Computed values

| crystal | symmetry | system | functional | remark | result | expt. |
|---|---|---|---|---|---|---|
| Y3NiZn | Fmmm, no. 69 | - | r2SCAN meta-GGA | - | nearest neighbours (Zn–Zn) 2.42 Å; nearest neighbours (Y–Ni) 2.89 Å | - |
| Ge2Cu3ZnO6 | P4mm | on the lattice of Ge2Sn3ZnO6 | HSE06 hybrid DFT | doubtful | largest spin moment on one atom 0.760 μB | - |
| GeS | Cmcm, no. 63 | - | r²SCAN+rVV10 | - | bulk modulus 29 GPa | GeS (alpha-SnS type, Pnma): bulk modulus = 40.7 GPa |
| CaZnGa3 | I4mm | - | r2SCAN meta-GGA | - | volume 19.1 Å³/atom | - |
| TmMn4Al8 | I4/mmm, no. 139 | - | r2SCAN meta-GGA | - | mean Bader basin volume (Tm) 15.8 Å³; mean Bader basin volume (Mn) 18.6 Å³; mean Bader basin volume (Al) 13.6 Å³ | - |
| hexagonal NbAu2(11-20)/zinc-blende beryllium telluride (110) junction | - | - | r²SCAN+rVV10 | this method failed a lab check: work of separation | work of separation 1.55 J/m² | - |
| Ba2Pt4SnGe3 | P-4m2, no. 115 | - | r2SCAN meta-GGA | - | colour CIELAB (L*) 82; colour CIELAB (a*) -5; colour CIELAB (b*) 12; colour CIELAB (C*) 13 | - |
| KSbO(OH)4 | P-1 | - | HSE06 hybrid DFT | - | calculated band gap 5.28 eV | - |
| C15 MgCu2(111)/fcc platinum(111) junction | - | - | r²SCAN+rVV10 | - | work of separation 4.43 J/m²; shortest distance across 2.57 Å; contact potential -1.79 eV | - |
| CaBi2TiO6 | R3, no. 146 | - | HSE06 hybrid DFT | - | mean electron mass 0.87 m_e | - |
| CsCl-type CsI | Pm-3m | on the r2SCAN+rVV10 structure | r²SCAN0 | - | calculated band gap 6.05 eV | band gap = 6.2 eV |
| tetragonal Ti5Te4(100)/trigonal platinum diselenide (0001) junction | - | - | r²SCAN+rVV10 | - | work of separation 0.29 J/m²; shortest distance across 2.72 Å; contact potential -1.19 eV | - |
| SrLaPd2Sb2 | P63/mmc | - | r²SCAN+rVV10 | - | mean interband ε2 from 800 to 2500 nm 14 | - |
| Al8P4As3Sb | P3m1, no. 156 | -0.75% uniaxial strain along [11-20] | SevenNet-0 (machine-learned potential) | without LO-TO splitting | top optical phonon 413 cm-1 | - |
| Tl5FeCl8 | F-43m, no. 216 | - | r²SCAN+U+rVV10 | - | band centre from the valence band top (filled shells, Cl 3p) -2.14 eV | - |
| SrBiO(AsO4) | P-1 | at 600 K | r2SCAN meta-GGA | - | frequency below which heat is carried (50%) 40 cm-1; frequency below which heat is carried (90%) 262 cm-1 | - |
| ZnSnSbAs | R3m, no. 160 | - | r²SCAN+rVV10 | - | mean phonon frequency 137 cm-1; Debye temperature of the mean phonon frequency 263 K; widest phonon gap 0 cm-1; zero point energy 25.5 meV/atom; isochoric specific heat at 298 K 0.251 J/(g K) | - |
| Ag12PbMg5Ge6Se24 | P1 | - | HSEsol | - | energy of formation -0.51 eV/atom | - |
| Cu2PSe3 | Imm2, no. 44 | - | r2SCAN meta-GGA | - | elastic constant (C11) 138 GPa; elastic constant (C12) 32.2 GPa; elastic constant (C13) 58.9 GPa; elastic constant (C22) 119 GPa; elastic constant (C23) 46.3 GPa; elastic constant (C33) 69.8 GPa | - |
| RbNbOI4 | C2, no. 5 | - | HSE06 hybrid DFT | - | calculated least direct gap 1.62 eV; calculated band gap with spin-orbit coupling 1.44 eV; calculated least direct gap with spin-orbit coupling 1.44 eV | - |
| C7H4S3 | C2/c, no. 15 | - | r²SCAN+rVV10 shifted to the HSE06 gap | - | refractive index at long wavelengths 2.18; electronic permittivity 4.77; refractive index at 589 nm 2.49; birefringence at long wavelengths 0.199; birefringence at 589 nm 0.257; onset of direct absorption at 1 per μm 2.41 eV | - |
| Zr2CSb | P63/mmc, no. 194 | - | r2SCAN meta-GGA | - | superconducting gap 0.38 meV; gap spread 41 %; London penetration depth 51 nm; coherence length 200 nm; Sommerfeld coefficient with phonon enhancement 7.3 mJ/(K² mol of formula units); states of both spins at Fermi level 0.49 per eV per atom | - |
| SrIn2O4 | Pnma | N on O's site, site 4c at 0.29 0.25 0.83 | r²SCAN with HSE06 band edges | - | zero phonon line (hole capture at charge -1) 1.93 eV; relaxation energy (hole capture at charge -1) 0.70 eV; mean phonon energy (hole capture at charge -1) 42 meV; emission peak if radiative (hole capture at charge -1) 1.23 eV | - |
| iron(110)/titanium nitride (001) | - | - | r²SCAN+rVV10 | - | work of separation 2.73 J/m²; work of adhesion (at most twice the metal's surface energy) 2.73 J/m²; contact angle 92 degrees; spacing 2.09 Å | - |
| Na(CH4ON2)Cl·H2O | C2, no. 5 | electron carriers | HSE06 with spin–orbit coupling | - | Seebeck coefficient at 900 K (doping 1e+18 per cm³) -565 μV/K; Seebeck coefficient at 900 K (doping 1e+19 per cm³) -368 μV/K; Seebeck coefficient at 900 K (doping 1e+20 per cm³) -181 μV/K | - |
| BaZn2GeAl | I4mm, no. 107 | - | HSE06 hybrid DFT | - | elastic constant C33 96.38 GPa; elastic constant C44 53.69 GPa; Poisson's ratio (Hill average) 0.191; longitudinal speed of sound in a polycrystal 4.431 km/s; transverse speed of sound in a polycrystal 2.738 km/s; elastic Debye temperature 319.5 K | - |
| WMoS4 | Cmm2 | interstitial S, in the growth that favours it most | r²SCAN+rVV10 with HSE06 band edges | further charges may be stable | formation energy with Fermi level at valence band top (charge 0) 2.77 eV; formation energy with Fermi level at valence band top (charge -1) 4.90 eV; formation energy with Fermi level at valence band top (charge -2) 6.79 eV | - |
| TiIrGa | P-62m, no. 189 | - | r2SCAN meta-GGA | - | bulk modulus 201 GPa | - |
| Fe15O16 | C2/m | - | r²SCAN+U | - | net moment 0.06 μB/atom | - |
| Y3Te2Se2 (201) | C2/m, no. 12 | - | r²SCAN+rVV10 | - | work function 3.81 eV | - |
| cubic carbon(110) on cubic scandium oxide (110) | - | - | r²SCAN+rVV10 with HSE06 band edges | - | valence offset (film less substrate) 1.69 eV; conduction offset (film less substrate) 1.30 eV | - |
| CuMg2GaSe4 | I-42m, no. 121 | - | r2SCAN meta-GGA | - | band centre from the valence band top (filled shells, Se 4p) -2.92 eV | - |